DFT results

Compound	Symmetry	Functional	Remark	Result
stibnite antimony(III) sulfide	Pnma	HSE06 + SOC	-	undoped conductivity σ divided by scattering time τ at 900 K 0.00017 ×10¹⁸ per Ω m s
Sb2TeSe2	R-3m	HSE06 + SOC	-	undoped conductivity σ divided by scattering time τ at 300 K 5.7e-05 ×10¹⁸ per Ω m s; undoped conductivity σ divided by scattering time τ at 900 K 0.40 ×10¹⁸ per Ω m s
AgMnO4 (silver(I) permanganate)	P21/c	r²SCAN + SOC	The undoped crystal's own electrons and holes change the coefficient by 10 μV/K or more up to 10¹⁸ per cm³ at 600 K and up to 10²⁰ at 900 K, and the second set's often at heavier doping and lower temperature too. Those values hang on the gap, and on giving electrons and holes the same relaxation time. r2SCAN usually makes a gap too narrow. HSE06 gives these bands a gap of 1.41 eV	ratio of electrical conductivity to relaxation time along the highest-conductivity axis at 600 K without doping 0.021 ×10¹⁸ per Ω m s; ratio of electrical conductivity to relaxation time along the highest-conductivity axis at 900 K without doping 0.32 ×10¹⁸ per Ω m s; σ/τ (no doping, second principal direction, T = 600 K) 0.0088 ×10¹⁸ per Ω m s; σ/τ (no doping, second principal direction, T = 900 K) 0.13 ×10¹⁸ per Ω m s; smallest principal value of intrinsic σ/τ at 600 K 0.0031 ×10¹⁸ per Ω m s; smallest principal value of intrinsic σ/τ at 900 K 0.059 ×10¹⁸ per Ω m s
BaAuSe3	P21/m	r²SCAN + SOC	The undoped crystal's own electrons and holes change the coefficient by 10 μV/K or more up to 10²¹ per cm³ at 300 K, up to 10²¹ at 600 K and up to 10²¹ at 900 K, and the second set's often at heavier doping and lower temperature too. Those values, of which some even have their sign reversed, hang on the overlap, and on giving electrons and holes the same relaxation time. r2SCAN can close a real gap. HSE06 gives these bands no gap	ratio of electrical conductivity to relaxation time along the highest-conductivity axis at 300 K without doping 570 ×10¹⁸ per Ω m s; ratio of electrical conductivity to relaxation time along the highest-conductivity axis at 600 K without doping 570 ×10¹⁸ per Ω m s; ratio of electrical conductivity to relaxation time along the highest-conductivity axis at 900 K without doping 570 ×10¹⁸ per Ω m s; σ/τ (no doping, second principal direction, T = 300 K) 1.5 ×10¹⁸ per Ω m s; σ/τ (no doping, second principal direction, T = 600 K) 1.5 ×10¹⁸ per Ω m s; σ/τ (no doping, second principal direction, T = 900 K) 1.6 ×10¹⁸ per Ω m s
La2N2Se	C2/c	r²SCAN + SOC	The undoped crystal's own electrons and holes change the coefficient by 10 μV/K or more up to 10¹⁹ per cm³ at 900 K, and the second set's often at heavier doping and lower temperature too. Those values hang on the gap, and on giving electrons and holes the same relaxation time. r2SCAN usually makes a gap too narrow. HSE06 gives these bands a gap of 1.28 eV	undoped conductivity σ divided by scattering time τ at 600 K 0.0023 ×10¹⁸ per Ω m s; undoped conductivity σ divided by scattering time τ at 900 K 0.075 ×10¹⁸ per Ω m s
AuTe2I	Pmma	r²SCAN + SOC	The undoped crystal's own electrons and holes change the coefficient by 10 μV/K or more up to 10²⁰ per cm³ at 300 K, up to 10²⁰ at 600 K and up to 10²⁰ at 900 K, and the second set's often at heavier doping and lower temperature too. Those values hang on the overlap, and on giving electrons and holes the same relaxation time. r2SCAN can close a real gap. HSE06 gives these bands no gap	undoped conductivity σ divided by scattering time τ at 300 K 23 ×10¹⁸ per Ω m s; undoped conductivity σ divided by scattering time τ at 600 K 26 ×10¹⁸ per Ω m s; undoped conductivity σ divided by scattering time τ at 900 K 29 ×10¹⁸ per Ω m s
Zr2TiPd4As4	Pm	r²SCAN + SOC	The undoped crystal's own electrons and holes change the coefficient by 10 μV/K or more up to 10²⁰ per cm³ at 300 K, up to 10²¹ at 600 K and up to 10²¹ at 900 K, and the second set's often at heavier doping and lower temperature too. Those values, of which some even have their sign reversed, hang on the overlap, and on giving electrons and holes the same relaxation time. r2SCAN can close a real gap. HSE06 gives these bands no gap	undoped conductivity σ divided by scattering time τ at 300 K 23 ×10¹⁸ per Ω m s; undoped conductivity σ divided by scattering time τ at 600 K 26 ×10¹⁸ per Ω m s; undoped conductivity σ divided by scattering time τ at 900 K 29 ×10¹⁸ per Ω m s
ordered Ba0.5Sr0.5AgAs	P-3m1	r²SCAN + SOC	The undoped crystal's own electrons and holes change the coefficient by 10 μV/K or more up to 10¹⁸ per cm³ at 600 K and up to 10¹⁹ at 900 K, and the second set's often at heavier doping and lower temperature too. Those values hang on the gap, and on giving electrons and holes the same relaxation time. r2SCAN usually makes a gap too narrow. HSE06 gives these bands a gap of 0.52 eV	relaxation-time-normalized electrical conductivity of the undoped crystal parallel to the a axis at 300 K 0.0052 ×10¹⁸ per Ω m s; relaxation-time-normalized electrical conductivity of the undoped crystal parallel to the a axis at 600 K 0.25 ×10¹⁸ per Ω m s; relaxation-time-normalized electrical conductivity of the undoped crystal parallel to the a axis at 900 K 1.5 ×10¹⁸ per Ω m s; intrinsic electrical conductivity in the c direction divided by the relaxation time at 300 K 0.00065 ×10¹⁸ per Ω m s; intrinsic electrical conductivity in the c direction divided by the relaxation time at 600 K 0.035 ×10¹⁸ per Ω m s; intrinsic electrical conductivity in the c direction divided by the relaxation time at 900 K 0.21 ×10¹⁸ per Ω m s
YMgTl	P-62m	HSE06 + SOC	-	undoped conductivity σ divided by scattering time τ at 300 K 32 ×10¹⁸ per Ω m s; undoped conductivity σ divided by scattering time τ at 600 K 34 ×10¹⁸ per Ω m s; undoped conductivity σ divided by scattering time τ at 900 K 37 ×10¹⁸ per Ω m s
HfZr2Pd4As4	Pm	HSE06 + SOC	-	ratio of electrical conductivity to relaxation time along the highest-conductivity axis at 300 K without doping 32 ×10¹⁸ per Ω m s; ratio of electrical conductivity to relaxation time along the highest-conductivity axis at 600 K without doping 34 ×10¹⁸ per Ω m s; ratio of electrical conductivity to relaxation time along the highest-conductivity axis at 900 K without doping 37 ×10¹⁸ per Ω m s; σ/τ (no doping, second principal direction, T = 300 K) 27 ×10¹⁸ per Ω m s; σ/τ (no doping, second principal direction, T = 600 K) 29 ×10¹⁸ per Ω m s; σ/τ (no doping, second principal direction, T = 900 K) 31 ×10¹⁸ per Ω m s
Bi2Te3 (bismuth(III) telluride)	C2/m	r²SCAN + SOC	The undoped crystal's own electrons and holes change the coefficient by 10 μV/K or more up to 10¹⁹ per cm³ at 300 K, up to 10²⁰ at 600 K and up to 10²⁰ at 900 K, and the second set's often at heavier doping and lower temperature too. Those values, of which some even have their sign reversed, hang on the gap, and on giving electrons and holes the same relaxation time. r2SCAN usually makes a gap too narrow. HSE06 gives these bands a gap of 0.13 eV	undoped conductivity σ divided by scattering time τ at 300 K 1.0 ×10¹⁸ per Ω m s; undoped conductivity σ divided by scattering time τ at 600 K 4.5 ×10¹⁸ per Ω m s; undoped conductivity σ divided by scattering time τ at 900 K 9.0 ×10¹⁸ per Ω m s
CuNbN2	R-3m	HSE06 + SOC	-	relaxation-time-normalized electrical conductivity of the undoped crystal parallel to the a axis at 600 K 0.00013 ×10¹⁸ per Ω m s; relaxation-time-normalized electrical conductivity of the undoped crystal parallel to the a axis at 900 K 0.010 ×10¹⁸ per Ω m s; intrinsic electrical conductivity in the c direction divided by the relaxation time at 600 K 7.7e-05 ×10¹⁸ per Ω m s; intrinsic electrical conductivity in the c direction divided by the relaxation time at 900 K 0.0069 ×10¹⁸ per Ω m s
Ba2NF	R-3m	r²SCAN + SOC	The undoped crystal's own electrons and holes change the coefficient by 10 μV/K or more up to 10¹⁹ per cm³ at 900 K, and the second set's often at heavier doping and lower temperature too. Those values, of which some even have their sign reversed, hang on the gap, and on giving electrons and holes the same relaxation time. r2SCAN usually makes a gap too narrow. HSE06 gives these bands a gap of 1.89 eV	undoped conductivity σ divided by scattering time τ at 900 K 0.024 ×10¹⁸ per Ω m s
CuScW2O8	P-1	r²SCAN + SOC	The undoped crystal's own electrons and holes change the coefficient by 10 μV/K or more up to 10¹⁹ per cm³ at 900 K, and the second set's often at heavier doping and lower temperature too. Those values, of which some even have their sign reversed, hang on the gap, and on giving electrons and holes the same relaxation time. r2SCAN usually makes a gap too narrow. HSE06 gives these bands a gap of 2.08 eV	ratio of electrical conductivity to relaxation time along the highest-conductivity axis at 600 K without doping 0.00044 ×10¹⁸ per Ω m s; ratio of electrical conductivity to relaxation time along the highest-conductivity axis at 900 K without doping 0.022 ×10¹⁸ per Ω m s; σ/τ (no doping, second principal direction, T = 600 K) 0.00024 ×10¹⁸ per Ω m s; σ/τ (no doping, second principal direction, T = 900 K) 0.012 ×10¹⁸ per Ω m s; smallest principal value of intrinsic σ/τ at 600 K 0.00018 ×10¹⁸ per Ω m s; smallest principal value of intrinsic σ/τ at 900 K 0.011 ×10¹⁸ per Ω m s
Ca2Sb2O2Se3	C2/m	HSE06 + SOC	-	ratio of electrical conductivity to relaxation time along the highest-conductivity axis at 300 K without doping 2e-05 ×10¹⁸ per Ω m s; ratio of electrical conductivity to relaxation time along the highest-conductivity axis at 600 K without doping 0.025 ×10¹⁸ per Ω m s; ratio of electrical conductivity to relaxation time along the highest-conductivity axis at 900 K without doping 0.36 ×10¹⁸ per Ω m s; σ/τ (no doping, second principal direction, T = 300 K) 8.2e-06 ×10¹⁸ per Ω m s; σ/τ (no doping, second principal direction, T = 600 K) 0.011 ×10¹⁸ per Ω m s; σ/τ (no doping, second principal direction, T = 900 K) 0.17 ×10¹⁸ per Ω m s
β-BaCu4S3	-	HSE06 + SOC	-	relaxation-time-normalized electrical conductivity of the undoped crystal parallel to the a axis at 600 K 0.0010 ×10¹⁸ per Ω m s; relaxation-time-normalized electrical conductivity of the undoped crystal parallel to the a axis at 900 K 0.031 ×10¹⁸ per Ω m s; ratio of b-axis electrical conductivity to relaxation time at 600 K without doping 0.00035 ×10¹⁸ per Ω m s; ratio of b-axis electrical conductivity to relaxation time at 900 K without doping 0.011 ×10¹⁸ per Ω m s; intrinsic electrical conductivity in the c direction divided by the relaxation time at 600 K 0.00073 ×10¹⁸ per Ω m s; intrinsic electrical conductivity in the c direction divided by the relaxation time at 900 K 0.023 ×10¹⁸ per Ω m s
IrPTe	Pbca	HSE06 + SOC	-	undoped conductivity σ divided by scattering time τ at 900 K 0.00091 ×10¹⁸ per Ω m s
β-tungsten silicide	-	r²SCAN + SOC	The undoped crystal's own electrons and holes change the coefficient by 10 μV/K or more up to 10¹⁹ per cm³ at 300 K, up to 10²⁰ at 600 K and up to 10²⁰ at 900 K, and the second set's often at heavier doping and lower temperature too. Those values, of which some even have their sign reversed, hang on the gap, and on giving electrons and holes the same relaxation time. HSE06 gives these bands a gap of 0.41 eV	relaxation-time-normalized electrical conductivity of the undoped crystal parallel to the a axis at 300 K 0.36 ×10¹⁸ per Ω m s; relaxation-time-normalized electrical conductivity of the undoped crystal parallel to the a axis at 600 K 2.5 ×10¹⁸ per Ω m s; relaxation-time-normalized electrical conductivity of the undoped crystal parallel to the a axis at 900 K 6.5 ×10¹⁸ per Ω m s; intrinsic electrical conductivity in the c direction divided by the relaxation time at 300 K 0.45 ×10¹⁸ per Ω m s; intrinsic electrical conductivity in the c direction divided by the relaxation time at 600 K 3.1 ×10¹⁸ per Ω m s; intrinsic electrical conductivity in the c direction divided by the relaxation time at 900 K 8.4 ×10¹⁸ per Ω m s
Pt2S3 (platinum sesquisulfide)	R-3m	HSE06 + SOC	-	relaxation-time-normalized electrical conductivity of the undoped crystal parallel to the a axis at 300 K 290 ×10¹⁸ per Ω m s; relaxation-time-normalized electrical conductivity of the undoped crystal parallel to the a axis at 600 K 290 ×10¹⁸ per Ω m s; relaxation-time-normalized electrical conductivity of the undoped crystal parallel to the a axis at 900 K 290 ×10¹⁸ per Ω m s
LaSe2 (lanthanum diselenide)	P4/nmm	r²SCAN + SOC	The undoped crystal's own electrons and holes change the coefficient by 10 μV/K or more up to 10²⁰ per cm³ at 300 K, up to 10²¹ at 600 K and up to 10²¹ at 900 K, and the second set's often at heavier doping and lower temperature too. Those values hang on the overlap, and on giving electrons and holes the same relaxation time. r2SCAN can close a real gap	undoped conductivity σ divided by scattering time τ at 300 K 490 ×10¹⁸ per Ω m s; undoped conductivity σ divided by scattering time τ at 600 K 490 ×10¹⁸ per Ω m s; undoped conductivity σ divided by scattering time τ at 900 K 480 ×10¹⁸ per Ω m s
Ag3BiS3	R3c	HSE06 + SOC	-	relaxation-time-normalized electrical conductivity of the undoped crystal parallel to the a axis at 900 K 0.0026 ×10¹⁸ per Ω m s; intrinsic electrical conductivity in the c direction divided by the relaxation time at 900 K 0.0021 ×10¹⁸ per Ω m s
AgScTe2	P-3m1	HSE06 + SOC	-	undoped conductivity σ divided by scattering time τ at 300 K 9.7e-05 ×10¹⁸ per Ω m s; undoped conductivity σ divided by scattering time τ at 600 K 0.040 ×10¹⁸ per Ω m s; undoped conductivity σ divided by scattering time τ at 900 K 0.38 ×10¹⁸ per Ω m s
LiYCu2P2	P-3m1	r²SCAN + SOC	The undoped crystal's own electrons and holes change the coefficient by 10 μV/K or more up to 10²⁰ per cm³ at 300 K, up to 10²¹ at 600 K and up to 10²¹ at 900 K, and the second set's often at heavier doping and lower temperature too. Those values, of which some even have their sign reversed, hang on the overlap, and on giving electrons and holes the same relaxation time. r2SCAN can close a real gap. HSE06 gives these bands no gap	relaxation-time-normalized electrical conductivity of the undoped crystal parallel to the a axis at 300 K 63 ×10¹⁸ per Ω m s; relaxation-time-normalized electrical conductivity of the undoped crystal parallel to the a axis at 600 K 65 ×10¹⁸ per Ω m s; relaxation-time-normalized electrical conductivity of the undoped crystal parallel to the a axis at 900 K 68 ×10¹⁸ per Ω m s; intrinsic electrical conductivity in the c direction divided by the relaxation time at 300 K 76 ×10¹⁸ per Ω m s; intrinsic electrical conductivity in the c direction divided by the relaxation time at 600 K 78 ×10¹⁸ per Ω m s; intrinsic electrical conductivity in the c direction divided by the relaxation time at 900 K 81 ×10¹⁸ per Ω m s
CdAl4P4Se	R3m	r²SCAN + SOC	-	relaxation-time-normalized electrical conductivity of the undoped crystal parallel to the a axis at 900 K 0.00016 ×10¹⁸ per Ω m s; intrinsic electrical conductivity in the c direction divided by the relaxation time at 900 K 5.1e-05 ×10¹⁸ per Ω m s